Computed values

[r2SCAN+rVV10] C2H4AlCl4Cu [Pna21, #33]: electron effective mass along c = 2.5 mₑ, conduction-band effective mass along a = 2.6 mₑ, effective mass of electrons along the crystallographic b axis = 4.6 mₑ
[r2SCAN+U] Sr6YMn(BO3)6 [P-1]: mean net atomic charge of Sr from Bader analysis = 1.66 e, mean net atomic charge of Y from Bader analysis = 2.29 e, mean net atomic charge of Mn from Bader analysis = 1.88 e, mean net atomic charge of B from Bader analysis = 2.39 e, mean net atomic charge of O from Bader analysis = -1.58 e